DFT results

Task: estimate the HSE result for Na3TbHo2S6 [C2/m] (remark: 4f levels left out).
Answer: calculated energy band gap 3.21 eV

Task: estimate the HSE06 + SOC result for p-type conduction in Mg₂CdTeSe₂ [Cmc2₁].
Answer: thermoelectric power (TEP) at 600 K with doping of 1e+18 per cubic centimetre 673 μV K⁻¹, thermoelectric power (TEP) at 600 K with doping of 1e+19 per cubic centimetre 475 μV K⁻¹, thermoelectric power (TEP) at 600 K with doping of 1e+20 per cubic centimetre 282 μV K⁻¹ and thermoelectric power (TEP) at 600 K with doping of 1e+21 per cubic centimetre 114 μV K⁻¹

Task: estimate the r²SCAN result for Sc5Co2AuIn2 [P4/mbm].
Answer: net magnetization 0.00 Bohr magnetons per atom

Q: What does HSE give for Na5HF4 [R-3m]?
A: The calculated minimum direct band gap is 6.56 eV and the calculated electronic band gap E_g with SOC included is 4.84 eV.